DFT results

Li4Sn5O12 (C2/c)
functional: r²SCAN+U
magnetic moment per atom: 0.00 μB/atom

Li4PdGeO6 (C2)
functional: r²SCAN
Ge–O nearest-neighbor distance: 1.90 Å
Pd–O nearest-neighbor distance: 2.00 Å
Li–O nearest-neighbor distance: 2.04 Å

Ba3BiFe2O8 (P-3m1)
functional: r²SCAN + spin-orbit coupling
MAE density: -0.12 MJ/m³
MCA energy: -0.086 meV per magnetic atom

amorphous Sc1O1.29N0.14 on GaN
functional: dielectric-dependent PBE0
remark: a learned potential made the glass
calculated Eg,ins: 5.055 eV